Formula  Symmetry  Method  Theoretical bandgap [eV]
ordered Al0.75Ga0.25Te0.25Se0.25S0.5  Pm, no. 6  DD-RSH-CAM  2.43